Simulation summary

Compound & Space group & Functional & Remark & Magnetic moment [μB per formula unit] \\
\hline
YMnFeO4 & P2/m & r2SCAN & - & 0.00 \\
K3Nb3O6(BO3)2 & P31m & PBE & - & 0.00 \\
AgMnF3 & R-3, no. 148 & r2SCAN & - & 0.00 \\
Pb$_6$Mg$_2$Ge$_{11}$O$_{30}$ & R$\bar{3}$ & r2SCAN+rVV10 & - & 0.00 \\
Ti$_2$VSnSe$_8$ & P$\bar{3}$m1 & LDA & - & 0.00 \\
chromium diselenide & Fd$\bar{3}$m & r2SCAN+rVV10 & - & 2.35 \\
V2ZrPd4Ge2Si2 & Immm & r2SCAN & another spin order may be lower & 4.41 \\
Cu2ZnSnS4 & I-4 & r2SCAN+rVV10 & - & 0.00 \\
ReBe$_{16}$Sn$_{15}$As$_{32}$ & P$\bar{4}$ & r2SCANh & the magnetic order is undecided & 1.00 \\
Sc3Os3Ge2Si & P-62m & r2SCAN & - & 0.00 \\
DyRuNi & Imma & PBEsol & another spin order may be lower & 4.88 \\
In$_3$Ge$_2$ & P2/m & r2SCAN & - & 0.00 \\
BiSc$_6$S$_3$ & P2$_1$/m & r2SCAN & - & 0.00 \\
PbZrF8 & P-4 & r2SCAN & - & 0.00 \\
Mg$_6$Cu$_{16}$Si$_7$ & Fm$\bar{3}$m & PBEsol & - & 0.00 \\
CaRh & Cmcm & r2SCAN & the magnetic order is undecided & 0.00 \\
NpBr$_2$F & R3m & r2SCAN+rVV10 & - & 4.0 \\
BeAl2Sn2N4 & P21/m & r2SCAN+rVV10 & - & 0.00 \\
MgMn4S4Te & I-4m2 & HSE06 & another spin order may be lower & 20.00 \\
SrYScTe$_4$ & Pnma & r2SCAN+rVV10 & - & 0.00 \\
CaV$_2$In$_4$ & I4/mmm & r2SCAN & not the ground state & 4.61 \\
Cr$_2$Ta$_2$O$_{11}$ & R$\bar{3}$m & r2SCAN & - & 0.00 \\
GaAl3Sb4 & I-42m & r2SCAN+rVV10 & - & 0.00 \\
Cr$_5$Te$_6$Se$_2$ & C2/m & OFR2 & - & 14.23 \\